With r2SCAN meta-GGA, we obtain for Ca3Pd3Sn8 (space group C2/m) an electrons per atom (filled shells, Pd 4d) of 9.4, a band centre from the Fermi level (filled shells, Pd 4d) of -3.35 eV, an electrons per atom (filled shells, Sn 5s) of 1.6, a band centre from the Fermi level (filled shells, Sn 5s) of -7.27 eV, an electrons per atom (filled shells, Sn 5p) of 2.8 and a band centre from the Fermi level (filled shells, Sn 5p) of -3.15 eV.

Calculations on Cs2RbAgBr5 (space group Cmc2_1, orthorhombic) with r2SCAN+rVV10 yield an electrons per atom (filled shells, Br 4p) of 5.6 and a band centre from the Fermi level (filled shells, Br 4p) of -1.42 eV.

Calculations on Sr7H12Br2 (space group P-6) with r2SCAN meta-GGA yield an electrons per atom (filled shells, H 1s) of 1.6, a band centre from the valence band top (filled shells, H 1s) of -0.91 eV, an electrons per atom (filled shells, Br 4p) of 5.8 and a band centre from the valence band top (filled shells, Br 4p) of -2.79 eV.

With r2SCAN+rVV10, we obtain for PbSn2Po3 (space group Immm) an electrons per atom (filled shells, Pb 6s) of 1.9, a band centre from the Fermi level (filled shells, Pb 6s) of -8.37 eV, an electrons per atom (filled shells, Pb 6p) of 1.9, a band centre from the Fermi level (filled shells, Pb 6p) of -3.29 eV, an electrons per atom (filled shells, Sn 5s) of 1.9 and a band centre from the Fermi level (filled shells, Sn 5s) of -6.58 eV.

With r2SCAN+rVV10, we obtain for RbAcGeSe4 (space group P2_1/m, monoclinic) an electrons per atom (filled shells, Rb 4p) of 6.0, a band centre from the valence band top (filled shells, Rb 4p) of -10.52 eV, an electrons per atom (filled shells, Ac 6d) of 1.7, an electrons per atom (filled shells, Ac 5f) of 0.4, a band centre from the valence band top (filled shells, Ac 5f) of -1.92 eV and an electrons per atom (filled shells, Ge 4s) of 1.2.

Calculations on CuTaSe3 (space group Pnma, orthorhombic) with r2SCAN meta-GGA yield an electrons per atom (filled shells, Cu 3d) of 9.6, a band centre from the valence band top (filled shells, Cu 3d) of -2.65 eV, an electrons per atom (filled shells, Ta 5d) of 3.7, an electrons per atom (filled shells, Se 4p) of 4.5 and a band centre from the valence band top (filled shells, Se 4p) of -3.19 eV.

With r2SCAN meta-GGA, we obtain for SrGeV2O8 (space group C2/c, monoclinic) an electrons per atom (filled shells, O 2p) of 4.9 and a band centre from the valence band top (filled shells, O 2p) of -2.02 eV.

Calculations on Sc6GeAs2Se3 (space group C2/m, monoclinic) with r2SCAN meta-GGA yield an electrons per atom (filled shells, As 4s) of 1.6, a band centre from the Fermi level (filled shells, As 4s) of -11.59 eV, an electrons per atom (filled shells, As 4p) of 4.1, a band centre from the Fermi level (filled shells, As 4p) of -3.43 eV, an electrons per atom (filled shells, Se 4p) of 4.8 and a band centre from the Fermi level (filled shells, Se 4p) of -4.77 eV.